compound, symmetry, functional, remark, result
monoclinic PbInSnBr₅, #15, r²SCAN+rVV10, -, energy above the convex hull 83 meV per atom; cohesive energy per atom 2.90 eV atom⁻¹; ρ 4.73 g/cc; formation enthalpy with spin-orbit coupling -0.776 eV atom⁻¹
orthorhombic LiTlThSe₃, #63, r²SCAN+rVV10, -, energy above the convex hull 21 meV per atom; cohesive energy per atom 4.55 eV atom⁻¹; ρ 6.78 g/cc; formation enthalpy with spin-orbit coupling -1.448 eV atom⁻¹
trigonal Rb₃Cd₂MnF₉, #164, r²SCAN+U, -, energy above the convex hull 0.0 meV per atom; ρ 4.74 g/cc
monoclinic CuTcCl₆, #12, r²SCAN+rVV10, -, energy above the convex hull 24 meV per atom; cohesive energy per atom 3.26 eV atom⁻¹; ρ 3.44 g/cc
triclinic C₃₀H₃₀N₂O₁₆Tm₂, #2, r²SCAN+rVV10, 4f levels left out, energy above the convex hull 147 meV per atom; ρ 2.19 g/cc
orthorhombic C₉H₈S₃, #19, r²SCAN+rVV10, -, energy above the convex hull 149 meV per atom; cohesive energy per atom 4.85 eV atom⁻¹; ρ 1.57 g/cc
Tl3YU2Te6, C2/m, r²SCAN+rVV10, -, energy above the convex hull 3 meV per atom; cohesive energy per atom 4.17 eV atom⁻¹; ρ 7.63 g/cc; formation enthalpy with spin-orbit coupling -0.915 eV atom⁻¹
Li4InAsO6, C2, r2SCAN meta-GGA, -, energy above the convex hull 89 meV per atom; cohesive energy per atom 4.34 eV atom⁻¹; ρ 4.62 g/cc
monoclinic lithium dysprosium tungstate (LiDyW₂O₈), #13, r2SCAN meta-GGA, 4f levels left out, energy above the convex hull 0.0 meV per atom; ρ 7.62 g/cc; formation enthalpy with spin-orbit coupling -2.736 eV atom⁻¹
monoclinic Ba(N₃)Cl, #11, r2SCAN meta-GGA, -, energy above the convex hull 20 meV per atom; cohesive energy per atom 4.62 eV atom⁻¹; ρ 3.67 g/cc
rhombohedral Ba₂PtSe, #166, r²SCAN+rVV10, -, energy above the convex hull 98 meV per atom; cohesive energy per atom 4.85 eV atom⁻¹; ρ 6.69 g/cc; formation enthalpy with spin-orbit coupling -1.475 eV atom⁻¹
trigonal Rb₃CaMn₂Br₉, #164, r²SCAN+U+rVV10, -, energy above the convex hull 29 meV per atom; ρ 3.90 g/cc
InGeTe3, R-3, r²SCAN+rVV10, -, energy above the convex hull 0.0 meV per atom; cohesive energy per atom 3.11 eV atom⁻¹; ρ 5.95 g/cc; formation enthalpy with spin-orbit coupling -0.262 eV atom⁻¹
triclinic C₇H₉NO₄S, #2, r²SCAN+rVV10, -, energy above the convex hull 204 meV per atom; cohesive energy per atom 4.71 eV atom⁻¹; ρ 1.76 g/cc
V25O32, P1, r²SCAN+U, -, energy above the convex hull 11 meV per atom; ρ 4.98 g/cc
rhombohedral Cu₃(PO₄)F₃, #146, r2SCAN meta-GGA, -, energy above the convex hull 127 meV per atom; cohesive energy per atom 4.26 eV atom⁻¹; ρ 3.60 g/cc
orthorhombic C₄H₆N₂O₃, #19, r²SCAN+rVV10, -, energy above the convex hull 396 meV per atom; cohesive energy per atom 4.49 eV atom⁻¹; ρ 1.64 g/cc
Ba2HoOsO6, Fm-3m, r2SCAN meta-GGA, 4f levels left out, energy above the convex hull 0.0 meV per atom; ρ 8.28 g/cc; net non-4f magnetic moment 0.00 μB per formula unit; formation enthalpy with spin-orbit coupling -2.791 eV atom⁻¹
monoclinic Se₂S, #4, r²SCAN+rVV10, -, energy above the convex hull 41 meV per atom; cohesive energy per atom 2.79 eV atom⁻¹; ρ 3.93 g/cc
triclinic C₁₁H₈N₄O₇, #2, r²SCAN+rVV10, -, energy above the convex hull 529 meV per atom; cohesive energy per atom 4.90 eV atom⁻¹; ρ 1.72 g/cc
monoclinic KTl₂PdF₆, #14, r2SCAN meta-GGA, -, energy above the convex hull 53 meV per atom; cohesive energy per atom 3.45 eV atom⁻¹; ρ 6.16 g/cc; formation enthalpy with spin-orbit coupling -1.979 eV atom⁻¹
Cu(O2)(SeO3), P212121, r2SCAN meta-GGA, -, energy above the convex hull 123 meV per atom; cohesive energy per atom 3.42 eV atom⁻¹; ρ 3.63 g/cc
RbSiS3, P-1, r²SCAN+rVV10, -, energy above the convex hull 66 meV per atom; cohesive energy per atom 3.97 eV atom⁻¹; ρ 2.77 g/cc
monoclinic dilithium hexafluorozirconate, #14, r2SCAN meta-GGA, -, energy above the convex hull 0.0 meV per atom; cohesive energy per atom 5.26 eV atom⁻¹; ρ 3.83 g/cc